Crystal & Symmetry & Theory & Result \\
\hline
C5H4 & I-42m & HSE & calculated minimum direct band gap 5.25 eV \\
copper iron chromium selenide CuFeCr$_4$Se$_8$ & F-43m & r²SCAN & nearest-neighbour Fe–Se distance 2.40 Å; nearest-neighbour Cu–Se distance 2.41 Å; nearest-neighbour Cr–Se distance 2.51 Å \\
hafnium zirconium nitride Hf$_4$ZrN$_4$ & I4/m & r²SCAN & average Hf Bader charge 1.72 e; average Zr Bader charge 1.19 e; average N Bader charge -2.02 e \\
intermetallic LaGa$_2$Al$_2$ & I4/mmm & r²SCAN & lightness (L*) 81; a* 3; CIE 1976 b* coordinate 1; C* (CIELAB color) 3 \\